HSE06 hybrid DFT run on hexagonal La2O3 (P-3m1), pair made of a silicon dopant on a lanthanum site and a hafnium dopant on a lanthanum site (SiLa–HfLa) (remark: Hf_La–Si_La(-2) has rearranged away from the named sites; the host may rearrange around Hf_La–Si_La(-2); shallow levels aren't counted) finished: most negative thermodynamically stable charge state = -2 e
HSE06 hybrid DFT run on ordered Hf0.5Zr0.5O2 (Pc), pair made of a strontium dopant on a hafnium site and a fluorine dopant on an oxygen site (SrHf–FO), ordered alloy structure (remark: shallow levels aren't counted) finished: most negative thermodynamically stable charge state = -3 e
HSE06 hybrid DFT run on wurtzite BeO, pair made of a hydrogen interstitial and a boron dopant on a beryllium site (H_i–B_Be) (remark: B_Be–H_i(-4) may not be converged; shallow levels aren't counted) finished: most negative thermodynamically stable charge state = -4 e
HSE06 hybrid DFT run on HfO2 (Pca21), pair made of a hydrogen interstitial and a hafnium monovacancy (H_i–V_Hf) (remark: v_Hf–H_i(-5) may not be converged; shallow levels aren't counted) finished: most negative thermodynamically stable charge state = -5 e
HSE06 hybrid DFT run on wurtzite GaN (P63mc), pair made of a lithium dopant on a gallium site and a carbon dopant on a gallium site (LiGa–CGa) (remark: shallow levels aren't counted) finished: most negative thermodynamically stable charge state = -1 e
HSE06 hybrid DFT run on beta-N4Si3, pair made of a silicon-on-nitrogen antisite and an aluminum dopant on a silicon site (SiN–AlSi) (remark: shallow levels aren't counted) finished: most negative thermodynamically stable charge state = -2 e
HSE06 hybrid DFT run on zincblende GaSb, pair made of an antimony monovacancy and a beryllium dopant on a gallium site (VSb–BeGa) (remark: the host may rearrange around Be_Ga–v_Sb(-2); shallow levels aren't counted) finished: most negative thermodynamically stable charge state = -2 e
HSE06 hybrid DFT run on 4H-CSi, pair made of a silicon-on-carbon antisite and a germanium dopant on a silicon site (SiC–GeSi) (remark: Ge_Si–Si_C(0) can rearrange into a lower defect; shallow levels aren't counted) finished: most negative thermodynamically stable charge state = 0 e
HSE06 hybrid DFT run on CaF2 (Fm-3m), pair made of an yttrium dopant on a calcium site and an yttrium dopant on a calcium site (YCa–YCa) (remark: the host may rearrange around Y_Ca–Y_Ca(-2); shallow levels aren't counted) finished: most negative thermodynamically stable charge state = -2 e
HSE06 hybrid DFT run on monoclinic Ga2O3, pair made of a beryllium dopant on a gallium site and a beryllium dopant on a gallium site (BeGa–BeGa) (remark: shallow levels aren't counted) finished: most negative thermodynamically stable charge state = -2 e